DFT results

According to r²SCAN+U+rVV10, monoclinic ferrous chloride in No. 12 has an area-normalized exfoliation energy of 13.1 meV/Å², a layer exfoliation energy (ΔE_exf) of 49 meV per atom, an ionisation energy I of the free-standing layer of 7.09 eV and a monolayer EA of 4.49 eV.
According to r²SCAN+rVV10, triclinic C15H12N6O3Zn in No. 2 has an area-normalized exfoliation energy of 17.0 meV/Å², a layer exfoliation energy (ΔE_exf) of 33 meV per atom, an ionisation energy I of the free-standing layer of 5.10 eV and a monolayer EA of 1.96 eV.
According to r²SCAN+rVV10, Nb3SIBr3Cl3 in P3m1 has an area-normalized exfoliation energy of 16.5 meV/Å², a layer exfoliation energy (ΔE_exf) of 66 meV per atom, a vacuum level shift ΔE_vac across the layer of 0.82 eV, a single-layer thickness (outermost atoms, center to center) of 3.44 Å and a lattice strain on going from bulk to free-standing monolayer of 0.0 %.
According to r²SCAN+rVV10, hexagonal SnAsSe3 in No. 186 has an area-normalized exfoliation energy of 21.2 meV/Å², a layer exfoliation energy (ΔE_exf) of 55 meV per atom, a Fermi-level DOS of the isolated layer of 0.46 per eV per atom, a vacuum level shift ΔE_vac across the layer of 0.03 eV and a single-layer thickness (outermost atoms, center to center) of 6.62 Å.
According to r²SCAN+rVV10, rhombohedral SrCaRhSi in No. 160 has an area-normalized exfoliation energy of 49.4 meV/Å², a layer exfoliation energy (ΔE_exf) of 181 meV per atom, a Fermi-level DOS of the isolated layer of 0.75 per eV per atom, a vacuum level shift ΔE_vac across the layer of 0.32 eV and a net magnetisation M of the isolated layer of 0.34 μB per formula unit.
According to r²SCAN+U+rVV10, Cu2TiSi4O12 in C2/m has an area-normalized exfoliation energy of 15.2 meV/Å² and an exfoliation energy without dispersion correction of 2.9 meV/Å².
At the r²SCAN+rVV10 level, brucite magnesium hydroxide shows an area-normalized exfoliation energy of 35.2 meV/Å² and an exfoliation energy without dispersion correction of 21.5 meV/Å².
At the r²SCAN+rVV10 level, monoclinic BiGaAl2Se6 in No. 15 shows an area-normalized exfoliation energy of 14.0 meV/Å², a layer exfoliation energy (ΔE_exf) of 63 meV per atom and an ionisation energy I of the free-standing layer of 5.93 eV.
At the r²SCAN+rVV10 level, rhombohedral CuPSe3 in No. 148 shows an area-normalized exfoliation energy of 18.4 meV/Å², a layer exfoliation energy (ΔE_exf) of 60 meV per atom, an exfoliation energy relative to a lower-energy bulk stacking of 18.6 meV/Å², a Fermi-level DOS of the isolated layer of 0.41 per eV per atom and a monolayer WF of 5.51 eV.
According to r²SCAN+rVV10, monoclinic SbAs2 in No. 12 has an area-normalized exfoliation energy of 23.3 meV/Å², a layer exfoliation energy (ΔE_exf) of 116 meV per atom, a Fermi-level DOS of the isolated layer of 0.10 per eV per atom, a monolayer WF of 4.94 eV and a single-layer thickness (outermost atoms, center to center) of 3.04 Å.
At the r²SCAN+D4 level, Ta4S in P4/nmm shows an area-normalized exfoliation energy of 31.5 meV/Å² and an exfoliation energy without dispersion correction of 12.8 meV/Å².